Computed values

According to r2SCAN with HSE06's shift, glassy Ge0.4Si0.28Se0.32 (remark: a learned potential made the glass) has a n (λ = 1550 nm) of 3.684.
At the r2SCAN with HSE06's shift level, glassy Ge0.13Sb0.5Te0.2Se0.17 (remark: a learned potential made the glass) shows a n (λ = 1550 nm) of 5.355.
According to r2SCAN with HSE06's shift, glassy Ge0.3Te0.57Se0.13 (remark: a learned potential made the glass) has a n (λ = 1550 nm) of 4.204.
According to r2SCAN with HSE06's shift, glassy Ge0.29As0.34Se0.37 (remark: a learned potential made the glass) has a n (λ = 1550 nm) of 3.483.
At the r2SCAN with HSE06's shift level, glassy Sb–S (50 at.% Sb and 50 at.% S) (remark: a learned potential made the glass) shows a n (λ = 1550 nm) of 3.255.
According to r2SCAN with HSE06's shift, amorphous Ge24Sb15Se42Te19 (remark: a learned potential made the glass) has a n (λ = 1550 nm) of 3.327.
At the r2SCAN with HSE06's shift level, glassy In0.18Se0.82 (remark: a learned potential made the glass) shows a n (λ = 1550 nm) of 2.826.